DFT results

* Cu2Zn3(AsO4)4 (space group P1): r2SCAN meta-GGA Pugh's ratio B/G 1.78, longitudinal acoustic velocity 4.30 km s⁻¹, speed of sound (transverse waves) 2.44 km s⁻¹, Debye-averaged speed of sound 2.71 km s⁻¹, Debye temperature θD 348 K, κph,min 0.95 W m⁻¹ K⁻¹
* Ba6PoSe5 (space group C2/m): r2SCAN+rVV10 distance to the convex hull 19 meV per atom, E_coh 4.73 eV atom⁻¹, ρ 5.25 g cm⁻³, formation energy per atom including spin-orbit coupling -2.272 eV atom⁻¹